{"compound": "monoclinic Zn2CoF6", "space_group": "C2/c", "method": "r²SCAN+U", "net moment per formula unit [μB]": 0.00}